DFT results

Calculations on a sheet of Sn5S7Se3 (Cm) (1 layer) with PBE+D3(BJ) yield an energy of cleavage of 0.34 J/m2.
With r²SCAN+D3(BJ), we obtain for an atomically thin sheet of ordered Hf₀.₈Zr₀.₂Se₂ (C2/m) (2L) an energy of cleavage of 0.37 J/m2.
With rev-vdW-DF2, we obtain for a sheet of 3R-NbS2 (R3m) (3 layers) an energy of cleavage of 0.47 J/m2.
With PBE+D3(BJ), we obtain for an atomically thin sheet of indium(II) telluride (P6₃/mmc) (2L) an energy of cleavage of 0.30 J/m2.